Simulation summary

BeMg3SeTe2S (Cm) | DFT (PBEsol) | cell volume V: 412.1 Å³ | number of atoms in the cell: 16
NiHfSi2 (Pmn21, No. 31) | SevenNet-l3i5 (machine-learned potential) | cell volume V (8 atoms): 115.1 Å³ | volume per atom: 14.39 Å³